DFT results

According to DFT-PBEsol, InB3P4 in I-42m has a hole mass (harmonic mean over directions) of 0.253 m_e, a shear modulus (Hill average) of 93.93 GPa, a Young's modulus (Hill average) of 226.6 GPa, an elastic constant C11 of 225.4 GPa and an elastic constant C12 of 79.75 GPa.
At the r2SCAN+rVV10 level, Ga4SeS5 in Pmm2 shows a density of 3.93 g/cm³ and a cohesive energy of 3.81 eV/atom.